La2GeI2 (R-3m) was studied in r²SCAN+D4, where its largest principal value of the lattice thermal conductivity tensor at room temperature from r²SCAN with van der Waals interactions equals 4.6 W/mK and its four-phonon scattering fraction for heat-carrying modes at room temperature from the Boltzmann transport equation with r2SCAN equals 10 %. Within r²SCAN+D4, Bi2Ga2Te5 (P-3m1) (temperature: 300) is found to have a largest principal value of the lattice thermal conductivity tensor at room temperature from r²SCAN with van der Waals interactions of 4.2 W/mK, a worst-direction phonon thermal conductivity kph at room temperature (Boltzmann transport, r2SCAN) of 0.33 W/mK, a maximum-to-minimum directional phonon thermal conductivity ratio at room temperature from vdW-corrected r²SCAN of 12.6, an isotope-pure κph at room temperature, averaged over directions (BTE, r2SCAN) of 2.99 W/mK, a r2SCAN BTE mode-averaged phonon linewidth normalized by frequency at room temperature of 1.6 % and a r2SCAN BTE mean free path Λ50 at 50% thermal conductivity accumulation at room temperature of 35.3 nm. Within r²SCAN+rVV10, PdPt2S6 (P-3m1) (temperature: 300) is found to have a largest principal value of the lattice thermal conductivity tensor at room temperature from r²SCAN with van der Waals interactions of 129.6 W/mK, a worst-direction phonon thermal conductivity kph at room temperature (Boltzmann transport, r2SCAN) of 1.25 W/mK, a maximum-to-minimum directional phonon thermal conductivity ratio at room temperature from vdW-corrected r²SCAN of 103.6, an isotope-pure κph at room temperature, averaged over directions (BTE, r2SCAN) of 93.53 W/mK, a mean relative phonon linewidth at room temperature (dispersion-corrected r2SCAN) of 0.2 % and an off-diagonal fraction κOD/κL at room temperature (BTE, r2SCAN) of 0.0 %. Within r²SCAN+rVV10, ErOCl (R-3m) (temperature: 300) is found to have a largest principal value of the lattice thermal conductivity tensor at room temperature from r²SCAN with van der Waals interactions of 19.6 W/mK, an isotope-pure κph at room temperature, averaged over directions (BTE, r2SCAN) of 13.77 W/mK, a four-phonon scattering fraction for heat-carrying modes at room temperature from the Boltzmann transport equation with r2SCAN of 4 % and a r2SCAN BTE mean free path Λ50 at 50% thermal conductivity accumulation at room temperature of 44.5 nm. ZrIBr (P-3m1) (temperature: 300) was studied in r²SCAN+rVV10, where its largest principal value of the lattice thermal conductivity tensor at room temperature from r²SCAN with van der Waals interactions equals 15.4 W/mK, its worst-direction phonon thermal conductivity kph at room temperature (Boltzmann transport, r2SCAN) equals 0.76 W/mK, its maximum-to-minimum directional phonon thermal conductivity ratio at room temperature from vdW-corrected r²SCAN equals 20.2, its isotope-pure κph at room temperature, averaged over directions (BTE, r2SCAN) equals 10.67 W/mK, its mean relative phonon linewidth at room temperature (dispersion-corrected r2SCAN) equals 0.6 % and its off-diagonal fraction κOD/κL at room temperature (BTE, r2SCAN) equals 1 %.